Simulation summary

Mg4Zn3Ga4 (space group P2/m) by DFT (r2SCAN) → bare plasma frequency ωpl 7.36 eV, Fermi-surface rms average of vF 11.2 ×10⁵ m/s, ρλ 10.8 ×10⁻¹⁶ Ω m², ωp,min 5.68 eV, maximum Drude plasma frequency 9.25 eV, resistivity × MFP along the best axis 7.80 ×10⁻¹⁶ Ω m²
AuAg5Sr6 (space group Cmmm) by DFT (r2SCAN) → bare plasma frequency ωpl 5.07 eV, Fermi-surface rms average of vF 6.13 ×10⁵ m/s, ρλ 12.6 ×10⁻¹⁶ Ω m², ωp,min 4.96 eV, maximum Drude plasma frequency 5.16 eV, resistivity × MFP along the best axis 12.3 ×10⁻¹⁶ Ω m²
OsTbB2 (space group Pnma) by DFT (r2SCAN) → bare plasma frequency ωpl 1.88 eV, Fermi-surface rms average of vF 2.14 ×10⁵ m/s, ρλ 32.4 ×10⁻¹⁶ Ω m², ωp,min 1.66 eV, maximum Drude plasma frequency 2.07 eV, resistivity × MFP along the best axis 27.9 ×10⁻¹⁶ Ω m²
La12Pd5Sn (space group Immm) by DFT (r2SCAN) → bare plasma frequency ωpl 2.01 eV, Fermi-surface rms average of vF 2.24 ×10⁵ m/s, ρλ 29.6 ×10⁻¹⁶ Ω m², ωp,min 1.98 eV, maximum Drude plasma frequency 2.05 eV, resistivity × MFP along the best axis 28.8 ×10⁻¹⁶ Ω m²
Au2AgMn (space group I-4m2) by DFT (r2SCAN) → bare plasma frequency ωpl 4.78 eV, Fermi-surface rms average of vF 6.84 ×10⁵ m/s, ρλ 15.9 ×10⁻¹⁶ Ω m², ωp,min 4.61 eV, maximum Drude plasma frequency 5.11 eV, resistivity × MFP along the best axis 13.9 ×10⁻¹⁶ Ω m²
Pt2Ni2Hf3As4 (space group Pm) by DFT (r2SCAN) → bare plasma frequency ωpl 1.33 eV, Fermi-surface rms average of vF 2.18 ×10⁵ m/s, ρλ 62.4 ×10⁻¹⁶ Ω m², ωp,min 0.76 eV, maximum Drude plasma frequency 1.61 eV, resistivity × MFP along the best axis 42.3 ×10⁻¹⁶ Ω m²
Ta4AgTe8 (space group R-3m) by r2SCAN+rVV10 → bare plasma frequency ωpl 2.68 eV, Fermi-surface rms average of vF 3.51 ×10⁵ m/s, ρλ 26.0 ×10⁻¹⁶ Ω m², ωp,min 1.37 eV, maximum Drude plasma frequency 3.13 eV, resistivity × MFP along the best axis 19.8 ×10⁻¹⁶ Ω m²
Ga2Pd2Ba3 (space group Immm) by DFT (r2SCAN) → bare plasma frequency ωpl 2.71 eV, Fermi-surface rms average of vF 4.30 ×10⁵ m/s, ρλ 33.2 ×10⁻¹⁶ Ω m², ωp,min 1.89 eV, maximum Drude plasma frequency 3.77 eV, resistivity × MFP along the best axis 20.5 ×10⁻¹⁶ Ω m²
Zn2RuY2 (space group C2/m) by DFT (r2SCAN) → bare plasma frequency ωpl 3.14 eV, Fermi-surface rms average of vF 3.33 ×10⁵ m/s, ρλ 17.8 ×10⁻¹⁶ Ω m², ωp,min 2.55 eV, maximum Drude plasma frequency 3.82 eV, resistivity × MFP along the best axis 12.6 ×10⁻¹⁶ Ω m²
MgSi (space group Pnma) by DFT (r2SCAN) → bare plasma frequency ωpl 3.20 eV, Fermi-surface rms average of vF 5.29 ×10⁵ m/s, ρλ 27.3 ×10⁻¹⁶ Ω m², ωp,min 2.48 eV, maximum Drude plasma frequency 3.70 eV, resistivity × MFP along the best axis 22.8 ×10⁻¹⁶ Ω m²
AuPd2Mo (space group R3m) by DFT (r2SCAN) → bare plasma frequency ωpl 5.99 eV, Fermi-surface rms average of vF 5.39 ×10⁵ m/s, ρλ 9.03 ×10⁻¹⁶ Ω m², ωp,min 4.64 eV, maximum Drude plasma frequency 6.57 eV, resistivity × MFP along the best axis 7.48 ×10⁻¹⁶ Ω m²
NaLa4Se5 (space group I4/m) by r2SCAN+rVV10 → bare plasma frequency ωpl 3.74 eV, Fermi-surface rms average of vF 6.21 ×10⁵ m/s, ρλ 22.5 ×10⁻¹⁶ Ω m², ωp,min 3.26 eV, maximum Drude plasma frequency 4.54 eV, resistivity × MFP along the best axis 15.4 ×10⁻¹⁶ Ω m²
La2CuGa10 (space group I4/mmm) by DFT (r2SCAN) → bare plasma frequency ωpl 4.54 eV, Fermi-surface rms average of vF 8.48 ×10⁵ m/s, ρλ 21.5 ×10⁻¹⁶ Ω m², ωp,min 1.98 eV, maximum Drude plasma frequency 5.38 eV, resistivity × MFP along the best axis 15.6 ×10⁻¹⁶ Ω m²
Zn5Au7La (space group Imm2) by DFT (r2SCAN) → bare plasma frequency ωpl 4.68 eV, Fermi-surface rms average of vF 6.53 ×10⁵ m/s, ρλ 15.7 ×10⁻¹⁶ Ω m², ωp,min 4.27 eV, maximum Drude plasma frequency 5.17 eV, resistivity × MFP along the best axis 13.7 ×10⁻¹⁶ Ω m²
Au5Pd2La5 (space group C2/m) by DFT (r2SCAN) → bare plasma frequency ωpl 3.02 eV, Fermi-surface rms average of vF 3.90 ×10⁵ m/s, ρλ 22.4 ×10⁻¹⁶ Ω m², ωp,min 2.30 eV, maximum Drude plasma frequency 3.61 eV, resistivity × MFP along the best axis 16.1 ×10⁻¹⁶ Ω m²
Zn3Pt4Mg2 (space group C2/m) by DFT (r2SCAN) → bare plasma frequency ωpl 5.92 eV, Fermi-surface rms average of vF 8.58 ×10⁵ m/s, ρλ 12.7 ×10⁻¹⁶ Ω m², ωp,min 4.62 eV, maximum Drude plasma frequency 6.54 eV, resistivity × MFP along the best axis 10.8 ×10⁻¹⁶ Ω m²
Cu5Pt6Si (space group Cmmm) by DFT (r2SCAN) → bare plasma frequency ωpl 5.80 eV, Fermi-surface rms average of vF 6.94 ×10⁵ m/s, ρλ 10.7 ×10⁻¹⁶ Ω m², ωp,min 5.19 eV, maximum Drude plasma frequency 6.48 eV, resistivity × MFP along the best axis 9.04 ×10⁻¹⁶ Ω m²
primitive tetragonal Rh4YB4 by DFT (r2SCAN) → bare plasma frequency ωpl 3.74 eV, Fermi-surface rms average of vF 3.62 ×10⁵ m/s, ρλ 13.9 ×10⁻¹⁶ Ω m², ωp,min 3.17 eV, maximum Drude plasma frequency 4.00 eV, resistivity × MFP along the best axis 12.7 ×10⁻¹⁶ Ω m²
AuCu2Pt3 (space group P-3m1) by DFT (r2SCAN) → bare plasma frequency ωpl 6.85 eV, Fermi-surface rms average of vF 7.86 ×10⁵ m/s, ρλ 8.40 ×10⁻¹⁶ Ω m², ωp,min 5.08 eV, maximum Drude plasma frequency 7.58 eV, resistivity × MFP along the best axis 6.89 ×10⁻¹⁶ Ω m²
AlCa4Ge3 (space group Pmm2) by DFT (r2SCAN) → bare plasma frequency ωpl 2.43 eV, Fermi-surface rms average of vF 4.96 ×10⁵ m/s, ρλ 43.8 ×10⁻¹⁶ Ω m², ωp,min 0.84 eV, maximum Drude plasma frequency 3.47 eV, resistivity × MFP along the best axis 22.4 ×10⁻¹⁶ Ω m²
AgBa4I2Br (space group P2/m) by r2SCAN+rVV10 → bare plasma frequency ωpl 1.85 eV, Fermi-surface rms average of vF 3.28 ×10⁵ m/s, ρλ 49.3 ×10⁻¹⁶ Ω m², ωp,min 1.56 eV, maximum Drude plasma frequency 2.17 eV, resistivity × MFP along the best axis 36.5 ×10⁻¹⁶ Ω m²
CuNiLa2C (space group P4/mmm) by DFT (r2SCAN) → bare plasma frequency ωpl 4.29 eV, Fermi-surface rms average of vF 4.14 ×10⁵ m/s, ρλ 11.9 ×10⁻¹⁶ Ω m², ωp,min 3.65 eV, maximum Drude plasma frequency 5.35 eV, resistivity × MFP along the best axis 7.60 ×10⁻¹⁶ Ω m²
AlCuBa (space group Pnma) by DFT (r2SCAN) → bare plasma frequency ωpl 1.73 eV, Fermi-surface rms average of vF 3.82 ×10⁵ m/s, ρλ 73.5 ×10⁻¹⁶ Ω m², ωp,min 1.61 eV, maximum Drude plasma frequency 1.81 eV, resistivity × MFP along the best axis 69.3 ×10⁻¹⁶ Ω m²
Sr3Au4In2Ga2 (space group P-3m1) by DFT (r2SCAN) → bare plasma frequency ωpl 4.69 eV, Fermi-surface rms average of vF 6.53 ×10⁵ m/s, ρλ 16.3 ×10⁻¹⁶ Ω m², ωp,min 3.83 eV, maximum Drude plasma frequency 5.07 eV, resistivity × MFP along the best axis 14.3 ×10⁻¹⁶ Ω m²